According to DFT (r2SCAN), TiV3W2 [P-3m1] has a rigidity modulus of 84.3 GPa, an elastic modulus (E) of 224 GPa, a ν of 0.33, a D_calc of 10.5 g/cm^3, a bulk modulus (K) of 216 GPa and a universal anisotropy index A^U of 0.01. At the r²SCAN with spin–orbit coupling level, SrBiO3 [C2/c, no. 15] (remark: The undoped crystal's own electrons and holes change the coefficient by 10 μV/K or more up to 10¹⁸ per cm³ at 600 K and up to 10¹⁹ at 900 K, and the second set's often at heavier doping and lower temperature too. Those values, of which some even have their sign reversed, hang on the gap, and on giving electrons and holes the same relaxation time. r2SCAN usually makes a gap too narrow. HSE06 gives these bands a gap of 1.29 eV) shows an intrinsic thermopower at 600 K with a scattering rate proportional to the density of states of -693 μV/K and an intrinsic thermopower at 900 K with a scattering rate proportional to the density of states of -466 μV/K. At the r²SCAN+U level, K4Mn3F12 [I41/amd, no. 141] shows an EFG Vzz (K) of -0.60 ×10²¹ V/m², a potassium electric field gradient (EFG) asymmetry parameter of 0.19, a K quadrupolar coupling constant CQ (absolute value) of 0.882 MHz and a highest nuclear quadrupole resonance frequency of potassium of 0.443 MHz. According to r²SCAN+rVV10, a random alloy of Bi1.75Ru0.25Te3 [R-3m] has an energy of mixing of 24.0 meV per atom, a ΔH_mix/[x(1 − x)] of 0.548 eV per shared site, a net spin magnetic moment per atom of 0.02 μ_B/atom, a D_calc of 7.70 g/cm^3 and an excess volume over the linear Vegard interpolation between end members of 0.2 %. At the HSE06+D3 level, WSBr4 [P-1, no. 2] (at 1 GPa) shows an electron effective mass of 2.85 m0. According to SCAN, CuGe3Si [P-3m1] has a volume of 19.6 Å3/atom. According to DFT (r2SCAN), CaCuF5 [C2/c] has a cV(298 K) of 0.739 kJ/(kg K). At the r²SCAN+rVV10 level, In(NH3)2F3 [C2/m] shows an average Bader volume per In atom of 11.7 Å³, an average Bader volume per N atom of 15.4 Å³, an average Bader volume per H atom of 3.1 Å³ and an average Bader volume per F atom of 16.4 Å³. According to DFT (r2SCAN), orthorhombic CaZrO3 [Pnma] has a high-frequency dielectric constant of 4.26, a minimum optical phonon frequency at q = 0 of 91 1/cm and an ω_max(Γ) with LO–TO splitting of 770 1/cm. According to DFT (PBEsol), KWOsO6 [P312, no. 149] has a volume of 15.5 Å3/atom. According to HSEsol, TaCu2 [I4/mmm] has a wavenumber of the lowest-lying optical phonon at the Brillouin zone centre (negative if imaginary) of 143.7 1/cm. According to DFT (r2SCAN), Mg8Cu2Zn [Immm, no. 71] has a real dielectric function ε1(633 nm) of -29 and an imaginary dielectric function ε2(633 nm) of 26.